Computed values

At the PET-OMat-S (machine-learned potential) level, monoclinic Lu4Te3S4 in C2/m shows a formation energy per atom of -1.65 eV/atom.
According to r2SCAN, orthorhombic SrMg4Ir in Pmma has an electric field gradient (EFG) V_zz at strontium nuclei of 3.84 ×10²¹ V/m², a quadrupole asymmetry parameter for strontium of 0.78, a magnitude of C_Q(Sr) of 28.3 MHz and a position of the highest-frequency peak in the strontium NQR spectrum of 4.48 MHz.
At the r2SCAN+U level, monoclinic Gd5V2O12 in C2 shows an average second-order on-site IFC of Gd atoms of 223 N/m, an average second-order on-site IFC of V atoms of 417 N/m and an average second-order on-site IFC of O atoms of 184 N/m.
At the r2SCAN level, orthorhombic Li4Pr3Ge4 in Immm shows a resistivity × MFP, worst axis of 55.7 ×10⁻¹⁶ Ω m².